Computed values

MACE-MPA-0 (machine-learned potential) run on Pd5P (C2/m) finished: atomic volume = 15.2 Å³ per atom
r2SCAN meta-GGA run on BaY4O6 (Cmcm) finished: atomic volume = 15.1 Å³ per atom
r2SCAN meta-GGA run on Mg4Au5Al (P4/mmm) finished: atomic volume = 17.2 Å³ per atom
r2SCAN meta-GGA run on Y-Ag-Ga compound Y2AgGa9 (P4/mmm, tetragonal) finished: atomic volume = 18.6 Å³ per atom
r2SCAN meta-GGA run on thallium palladium indium fluoride (TlPdInF6) (C2, monoclinic) finished: atomic volume = 18.9 Å³ per atom
r2SCAN meta-GGA run on Na2Cm2Ti3O10 (I4/mmm, tetragonal) finished: atomic volume = 12.2 Å³ per atom
r2SCAN meta-GGA run on iridium silicide (Ir3Si2) (P-3m1, trigonal) finished: atomic volume = 14.2 Å³ per atom
SevenNet-0 (machine-learned potential) run on neptunium tetrabromide (NpBr4) (I4_1/amd, tetragonal) finished: atomic volume = 32.6 Å³ per atom